DFT results

1. tetragonal Au₂CuLa₄Sb₈ (I4̄2m, no. 121): r²SCAN+rVV10 theoretical band gap 0.00 eV
2. rhombohedral BCl₂₀Cs₃Zr₇(101̄1) (R3̄c, no. 167), Cl (out of ZrCl₃) termination above 2 Cl (out of ZrCl₄), ZrCl (out of ZrCl₃), Cl, Zr, Cl, 2 Cl and Zr, from the bulk band edges: HSE06 hybrid DFT surface ionization energy 5.28 eV
3. orthorhombic BH₇LiN (Pnma, no. 62), S on the N site (S_N), atomic chemical potentials pinned by the products of host decomposition: r²SCAN+rVV10 with HSE06 band edges formation energy with Fermi level at valence band top (charge +1) -0.18 eV, formation energy with Fermi level at valence band top (charge 0) 4.25 eV, formation energy with Fermi level at valence band top (charge -1) 7.43 eV
4. triclinic B₂BiSe₆ (P1̄, no. 2): r²SCAN+rVV10 formation energy -0.21 eV/atom
5. hexagonal B₂LaNi₈Zr (P6/mmm, no. 191): r2SCAN meta-GGA states at the Fermi level 0.46 per eV per atom
6. monoclinic MnO₁₂P₃V₂ (C2/c, no. 15): r²SCAN+U density 3.35 g/cm³
7. triclinic Nb₃O₁₀V (P1, no. 1): mBEEF (remark: doubtful: it includes the strain energy of another functional's geometry) energy of mixing from Nb2O5 and V2O5 in the C2/m structure 18.38 meV/atom
8. monoclinic Cr₂In₂MnS₆ (C2/m, no. 12): HSE06 hybrid DFT theoretical band gap 0.00 eV